First-principles data

hexagonal Hf2HgN (P6_3/mmc, #194) by r²SCAN → cell volume V (Z = 2) 132.1 Å³
NaSbBr2F2 (P1) by r²SCAN → volume of the unit cell (Z = 1) 158.8 Å³